When In0.25Al0.75As0.375P0.625/ZnSe on a (110) GaAs substrate is calculated with HSE06+SOC, the VBM of In0.25Al0.75As0.375P0.625 relative to ZnSe is 0.403 eV, the theoretical E_g(In0.25Al0.75As0.375P0.625) is 2.01 eV and the theoretical E_g(ZnSe) is 2.32 eV.

We ran a dielectric-dependent hybrid+SOC on KTa0.5Sb0.5O3/LaGa0.5Sc0.5O3 on GdScO3(001) and found that its VBM of KTa0.5Sb0.5O3 relative to LaGa0.5Sc0.5O3 is -0.473 eV, its theoretical E_g(KTa0.5Sb0.5O3) is 5.156 eV and its theoretical E_g(LaGa0.5Sc0.5O3) is 6.584 eV.